Calculated properties

Task: estimate the r²SCAN+rVV10 result for C12H19O4P in No. 4.
Answer: E above hull 85 meV atom⁻¹, cohesive energy (E_coh) 4.64 eV atom⁻¹ and D_calc 1.33 g/cc